First-principles data

BaNiO3-type barium titanium selenide (BaTiSe3) (-2% uniaxial strain parallel to [0001]) was studied in PBEsol+DMFT, where its linear specific heat coefficient γ equals 2.985 mJ/(mol K²).
Within r2SCAN, harmonic, at constant volume, magnesite (magnesium carbonate) (MgCO3) is found to have a CV(298 K) from r2SCAN harmonic phonons of 74.0 J/(mol K). Experimentally, it has a heat capacity of 75.52 J/(mol K) (298 K).
Within DFT (r2SCAN), YCo₄B₄ (space group P4₂/nmc, tetragonal) is found to have a CV at 50 K of 18.9 J/(mol K), a CV at 100 K of 68.4 J/(mol K), a CV at 200 K of 137.7 J/(mol K), a CV at 298 K of 172.8 J/(mol K), a CV at 600 K of 208.8 J/(mol K) and a CV at 1000 K of 218.7 J/(mol K).
Within PBEsol+DMFT, ordered TiBr₂.₅I₀.₅ (space group Amm2, orthorhombic) is found to have a linear specific heat coefficient γ of 18.820 mJ/(mol K²).
Hf₃NiPt₂GaAl₂ (space group Amm2, orthorhombic) was studied in DFT (r2SCAN), where its E_above_hull equals 17 meV atom⁻¹, its crystal binding energy relative to isolated atoms equals 5.97 eV/atom, its DOS at the Fermi level equals 0.20 per eV per atom, its unrenormalized Sommerfeld coefficient γ0 equals 4.14 mJ/(mol K²), its crystallographic density Dx equals 12.25 g/cc and its SOC-corrected formation energy equals -0.957 eV/atom.
SnAsTe₃ (space group R3m, rhombohedral) was studied in r2SCAN+rVV10, where its E_above_hull equals 26 meV atom⁻¹, its crystal binding energy relative to isolated atoms equals 2.90 eV/atom, its DOS at the Fermi level equals 0.47 per eV per atom, its unrenormalized Sommerfeld coefficient γ0 equals 5.50 mJ/(mol K²), its crystallographic density Dx equals 6.41 g/cc and its SOC-corrected formation energy equals -0.091 eV/atom.
Within PBEsol+DMFT, Ti₂CoAl₃ (space group P4/mmm, tetragonal) is found to have a linear specific heat coefficient γ of 17.526 mJ/(mol K²).
Within harmonic phonons (r2SCAN+U, with PBEsol+U's Born charges), Cs₂NiO₂ (space group I4/mmm, tetragonal) is found to have a ratio of upper to lower edge of the lowest phonon band gap (r2SCAN+U, 1 if no gap) of 1.1, a vibrational zero-point energy at the r2SCAN+U level of 36.1 meV atom⁻¹, a lattice vibrational entropy at 298 K from r²SCAN+U harmonic phonons of 203.5 J/(mol K) and a CV at 298 K (harmonic, r²SCAN+U) of 111.0 J/(mol K).
Within r2SCAN, harmonic, at constant volume, Cu₂ZnSnSe₂S₂ (space group Fmm2, orthorhombic) is found to have a CV(298 K) from r2SCAN harmonic phonons of 186.4 J/(mol K).
Within DFT (r2SCAN), La₄Ir₂S (space group C2/m, monoclinic) is found to have an E_above_hull of 95 meV atom⁻¹, a crystal binding energy relative to isolated atoms of 5.84 eV/atom, a DOS at the Fermi level of 0.59 per eV per atom, an unrenormalized Sommerfeld coefficient γ0 of 9.73 mJ/(mol K²), a crystallographic density Dx of 7.51 g/cc and a SOC-corrected formation energy of -1.105 eV/atom.
Within a learned potential, harmonic, at constant volume, without any electrons' part, on a structure that the potential relaxed and DFT didn't, Na₂CoGeO₄ (space group Pmn2₁, orthorhombic) is found to have a harmonic phonon heat capacity at 298 K calculated with a machine-learned potential of 154.4 J/(mol K).
Within DFT (r2SCAN), TaNi₉In₂ (space group P4/mmm, tetragonal) is found to have an E_above_hull of 23 meV atom⁻¹, a crystal binding energy relative to isolated atoms of 4.73 eV/atom, a DOS at the Fermi level of 0.55 per eV per atom, an unrenormalized Sommerfeld coefficient γ0 of 15.5 mJ/(mol K²), a crystallographic density Dx of 10.5 g/cc and a SOC-corrected formation energy of -0.177 eV/atom.
Within r2SCAN+rVV10, Cu₂ZnSnTe₃Se (space group Cm, monoclinic) is found to have a phonon entropy at 50 K of 53.6 J/(mol K), a phonon entropy at 100 K of 135.2 J/(mol K), a phonon entropy at 200 K of 252.0 J/(mol K), a phonon entropy at 298 K of 327.2 J/(mol K), a phonon entropy at 600 K of 464.0 J/(mol K) and a phonon entropy at 1000 K of 565.6 J/(mol K).
Rh₂Pt₃Cu₃ (space group Immm, orthorhombic) was studied in DFT (r2SCAN), where its E_above_hull equals 65 meV atom⁻¹, its crystal binding energy relative to isolated atoms equals 5.02 eV/atom, its DOS at the Fermi level equals 0.62 per eV per atom, its unrenormalized Sommerfeld coefficient γ0 equals 11.68 mJ/(mol K²), its crystallographic density Dx equals 14.93 g/cc and its SOC-corrected formation energy equals -0.067 eV/atom.
Within DFT (r2SCAN), Sc₂FePt₉ (space group P4/mmm, tetragonal) is found to have an E_above_hull of 4 meV atom⁻¹, a crystal binding energy relative to isolated atoms of 6.16 eV/atom, a DOS at the Fermi level of 0.62 per eV per atom, an unrenormalized Sommerfeld coefficient γ0 of 17.6 mJ/(mol K²), a crystallographic density Dx of 17.09 g/cc and a SOC-corrected formation energy of -0.813 eV/atom.
TiFePt₃ (space group C2/c, monoclinic) was studied in DFT (r2SCAN), where its E_above_hull equals 72 meV atom⁻¹, its crystal binding energy relative to isolated atoms equals 5.95 eV/atom, its DOS at the Fermi level equals 0.67 per eV per atom, its unrenormalized Sommerfeld coefficient γ0 equals 7.90 mJ/(mol K²), its crystallographic density Dx equals 15.51 g/cc and its SOC-corrected formation energy equals -0.659 eV/atom.
Within r2SCAN+rVV10, Ge₆Se₆₀Te₃₄ glass (remark: a learned potential made the glass) is found to have a S_vib(300 K) of 5.59 k_B per atom and a zero-point vibrational energy of 21.8 meV atom⁻¹.
Within r2SCAN+rVV10, YSbS₃ (space group P2₁/m, monoclinic) is found to have a phonon entropy at 50 K of 16.5 J/(mol K), a phonon entropy at 100 K of 52.0 J/(mol K), a phonon entropy at 200 K of 115.0 J/(mol K), a phonon entropy at 298 K of 159.5 J/(mol K), a phonon entropy at 600 K of 243.0 J/(mol K) and a phonon entropy at 1000 K of 306.0 J/(mol K).
ZrO2 (space group Pca21) was studied in DFT (r2SCAN), where its CV at 50 K equals 5.1 J/(mol K), its CV at 100 K equals 19.5 J/(mol K), its CV at 200 K equals 43.5 J/(mol K), its CV at 298 K equals 56.4 J/(mol K), its CV at 600 K equals 69.3 J/(mol K) and its CV at 1000 K equals 72.6 J/(mol K). When ZrO2 (phase not stated) is measured, the heat capacity is 55.5 J/(mol K) (293 K).
Sc₃MgIr₂ (space group P4/mmm, tetragonal) was studied in DFT (r2SCAN), where its E_above_hull equals 31 meV atom⁻¹, its crystal binding energy relative to isolated atoms equals 5.46 eV/atom, its DOS at the Fermi level equals 0.37 per eV per atom, its unrenormalized Sommerfeld coefficient γ0 equals 5.16 mJ/(mol K²), its crystallographic density Dx equals 7.76 g/cc and its SOC-corrected formation energy equals -0.777 eV/atom.
Within DFT (r2SCAN), Pd₆Zn₃In (space group P2₁/m, monoclinic) is found to have an E_above_hull of 24 meV atom⁻¹, a crystal binding energy relative to isolated atoms of 3.69 eV/atom, a DOS at the Fermi level of 0.28 per eV per atom, an unrenormalized Sommerfeld coefficient γ0 of 6.6 mJ/(mol K²) and a crystallographic density Dx of 10.64 g/cc.
Sc₂TiN₂ (space group Immm, orthorhombic) (lattice fixed to that of Sc₂ZrN₂) was studied in PBEsol+DMFT, where its linear specific heat coefficient γ equals 9.625 mJ/(mol K²).
Within DFT (r2SCAN), BaMgPdGa (space group R3m) is found to have an E_above_hull of 109 meV atom⁻¹, a crystal binding energy relative to isolated atoms of 3.17 eV/atom, a DOS at the Fermi level of 0.71 per eV per atom, an unrenormalized Sommerfeld coefficient γ0 of 6.68 mJ/(mol K²) and a crystallographic density Dx of 5.25 g/cc.
VRu₂Zn (space group Cmcm, orthorhombic) was studied in DFT (r2SCAN), where its E_above_hull equals 29 meV atom⁻¹, its crystal binding energy relative to isolated atoms equals 4.96 eV/atom, its DOS at the Fermi level equals 0.69 per eV per atom, its unrenormalized Sommerfeld coefficient γ0 equals 6.48 mJ/(mol K²) and its crystallographic density Dx equals 9.99 g/cc.
Within PBEsol+DMFT, RuCoAl (space group Cmcm, orthorhombic) (biaxially strained by +1.6% in the (001) plane, cell otherwise fixed) is found to have a linear specific heat coefficient γ of 52.86 mJ/(mol K²).
Within PBEsol, harmonic, Ba₃PtSb₂ (space group Pnma, orthorhombic) (element: Sb) is found to have an upper bound over lower bound of the lowest phononic bandgap from DFT-PBEsol (taken as 1 without a gap) of 1, a zero-point vibrational energy calculated with PBEsol of 15.6 meV atom⁻¹, a vibrational contribution to the entropy at T = 298 K from DFT-PBEsol of 298.8 J/(mol K), a phonon band centre of the Sb sublattice (DFT-PBEsol) of 98 cm-1, an average force constant of the Sb atoms from DFT-PBEsol of 77 N/m and a PBEsol rms displacement of Sb along one axis at 0 K of 0.0417 angstrom.
Within r2SCAN, harmonic, at constant volume, Ta5Nb4Ni28 (space group C2/m) is found to have a CV(298 K) from r2SCAN harmonic phonons of 858 J/(mol K).
BaRhAuBi₂ (space group P2₁/m, monoclinic) was studied in r2SCAN+rVV10, where its E_above_hull equals 56 meV atom⁻¹, its crystal binding energy relative to isolated atoms equals 3.97 eV/atom, its DOS at the Fermi level equals 0.43 per eV per atom, its unrenormalized Sommerfeld coefficient γ0 equals 5.00 mJ/(mol K²), its crystallographic density Dx equals 10.8 g/cc and its SOC-corrected formation energy equals -0.533 eV/atom.
Within r2SCAN, quasi-harmonic to first order, at constant pressure, with the electrons' part, if any, CaPtSn₂O₆ (space group Cmmm, orthorhombic) is found to have a heat capacity at constant pressure at 300 K (r2SCAN) of 194 J/(mol K).
Within DFT (r2SCAN), Ti3VRu4 (space group Im-3m) is found to have a mean coefficient of linear thermal expansion at T = 300 K of 6.642 ×10⁻⁶ K⁻¹, a Grüneisen parameter at 300 K of 1.763, a Cp(300 K) of 187.36 J/(mol K) and an absolute entropy at 298.15 K of 216.24 J/(mol K).
VPt (space group P4/mmm) was studied in DFT-PBEsol, where its absolute entropy at 298.15 K equals 63.42 J/(mol K).
Within PBEsol+DMFT, V₄ZnC₂S (space group P6̄m2, hexagonal) is found to have a linear specific heat coefficient γ of 15.352 mJ/(mol K²).